TeO$_{3}$ in No. 167 by r²SCAN+rVV10 → conventional cell volume (hexagonal axes) 272.4 Å³, number of atoms in the cell 24
Mg$_{2}$Hg$_{4}$Se$_{3}$Te$_{3}$ in No. 156 by PBE → conventional cell volume (Z = 1) 394.2 Å³
TlAgTe in No. 11 by r²SCAN+rVV10 → conventional cell volume (Z = 2) 165.7 Å³
MoP in P-6m2 by PBE → conventional cell volume (Z = 1) 29.06 Å³
YbZnIn in P63/mmc by r2SCAN → conventional cell volume (6 atoms) 136.0 Å³
Ba$_{2}$CaBiO$_{6}$ in No. 225 by r2SCAN → conventional cell volume (Z = 4) 648.4 Å³
Bi2MgO5 in Pbca by r2SCAN → conventional cell volume 893.4 Å³, number of formula units Z 8
Ag$_{3}$BiS$_{4}$ in No. 12 by PBEsol → conventional cell volume (Z = 2) 317.0 Å³
LaC in No. 217 by SevenNet-0 (machine-learned potential) → conventional cell volume 496.1 Å³, number of atoms in the cell 16, volume per atom 31.01 Å³
Al$_{3}$GaAs$_{4}$ in No. 215 by MACE-MPA-0 (machine-learned potential) → conventional cell volume 187.9 Å³, number of formula units Z 1
Mn$_{2}$AlGe$_{2}$ in No. 11 by r2SCAN → conventional cell volume 155.3 Å³, number of formula units Z 2
CuH in No. 186 by r2SCAN → conventional cell volume (4 atoms) 31.40 Å³
Li$_{2}$CuCoO$_{4}$ in No. 74 by r2SCAN → conventional cell volume (32 atoms) 263.4 Å³, volume per atom 8.230 Å³
half-Heusler LiCdAs in No. 216 by PET-OMat-S (machine-learned potential) → conventional cell volume (Z = 4) 255.3 Å³, volume per atom 21.27 Å³
Mn$_{3}$Ag$_{2}$ in No. 139 by PET-OMat-S (machine-learned potential) → conventional cell volume 147.9 Å³, number of formula units Z 2, volume per atom 14.79 Å³
Mg$_{4}$SiGe in No. 123 by MACE-MPA-0+D3(BJ) (machine-learned potential) → conventional cell volume 123.5 Å³, number of formula units Z 1, volume per atom 20.58 Å³